Simulation summary

When BaPt2As in I-42d, No. 122 is calculated with HSE06 (remark: doubtful), the unit cell volume is 444.8 Å³ and the number of atoms in the cell is 16. When AgInTe2 in R3m, No. 160 is calculated with SevenNet-0 (machine-learned potential) (remark: doubtful: it relaxed to a cell whose proportions differ from the given one's by over 8%), the volume of the conventional unit cell (hexagonal axes) is 367.5 Å³ and the number of atoms in the cell is 12. We ran PET-OMat-S (machine-learned potential) on CrPt6Sn in P4/mmm and found that its volume of the unit cell is 126.8 Å³, its number of atoms in the cell is 8 and its volume per atom is 15.86 Å³. We ran PBE on tetragonal ZrO2 and found that its volume of the unit cell (Z = 2) is 69.60 Å³. We ran PBEsol on MoSi2-type HfPd2 and found that its conventional cell volume is 98.48 Å³, its number of atoms in the cell is 6 and its volume per atom is 16.41 Å³. We ran Stillinger-Weber (force field) on Cd5Se4Te in I-4m2, No. 119 and found that its volume of the unit cell is 577.4 Å³, its number of formula units Z is 2 and its volume per atom is 28.87 Å³. We ran r2SCAN on Cs3Ag3Bi2 in I-43m, No. 217 and found that its volume of the unit cell (Z = 4) is 1268 Å³. We ran LDA on NaAgF2 in R-3m, No. 166 and found that its volume of the conventional unit cell (hexagonal axes) is 165.6 Å³ and its number of formula units Z is 3. We ran PET-OMAD-S (machine-learned potential) on CaAl2Si2 in P-3m1, No. 164 and found that its volume of the conventional unit cell (Z = 1) is 103.1 Å³. When Y2GaAlN4 in P2/m is calculated with PBEsol, the unit cell volume is 92.38 Å³ and the number of formula units Z is 1. We ran PBE on Nd2Ru2Al2B in I4/mmm, No. 139 and found that its volume of the unit cell (Z = 2) is 276.2 Å³. When Ge3Si in P3m1, No. 156 is calculated with GFN1-xTB (tight binding), the unit cell volume is 94.89 Å³ and the number of formula units Z is 1. When Li4PH in I4_1/a, No. 88 is calculated with r2SCAN, the volume of the unit cell (24 atoms) is 341.5 Å³. We ran PBEsol on Ti3C2Ge MAX phase and found that its conventional cell volume (12 atoms) is 144.1 Å³ and its volume per atom is 12.01 Å³. When TiPdGe in P4/nmm, No. 129 is calculated with AM05, the cell volume (Z = 2) is 92.74 Å³. When NaSn5 in P-42_1m, No. 113 is calculated with r2SCAN, the unit cell volume (Z = 2) is 360.6 Å³. We ran r2SCAN+rVV10 on Sr2CaAs2 in I-42d, No. 122 and found that its volume of the unit cell is 2419 Å³ and its number of formula units Z is 16. We ran LDA on TaW2Mo2 in I4/mmm, No. 139 and found that its conventional cell volume (10 atoms) is 156.4 Å³ and its volume per atom is 15.64 Å³. We ran PET-OMat-S (machine-learned potential) on ScGe2SbSe4S in Cm, No. 8 and found that its volume of the unit cell (18 atoms) is 455.6 Å³ and its volume per atom is 25.31 Å³. When K2PbSeSO8 in R3m is calculated with r2SCAN, the unit cell volume (hexagonal axes) is 570.7 Å³ and the number of atoms in the cell is 39. When Cs2K2HgSb2 in R-3m, No. 166 is calculated with PBEsol, the conventional cell volume (hexagonal axes, Z = 3) is 1020 Å³. When NiRhAl2 in P3m1, No. 156 is calculated with rSCAN, the volume of the unit cell (Z = 1) is 54.10 Å³ and the volume per atom is 13.53 Å³. We ran r2SCAN on MoPd6Cu in P4/mmm, No. 123 and found that its cell volume is 116.0 Å³, its number of formula units Z is 1 and its volume per atom is 14.50 Å³. We ran PET-OMat-S (machine-learned potential) on W7Mo in P-4m2, No. 115 and found that its unit cell volume is 131.0 Å³ and its number of formula units Z is 1.